First-principles data

rhombohedral CaCN2 (space group No. 166), under biaxial strain of +1.5% in the (0001) plane, other dimensions fixed; PET-MAD-S 1.6 (machine-learned potential); minimum optical phonon frequency ω_min at the Γ point (imaginary modes negative): 227.3 1/cm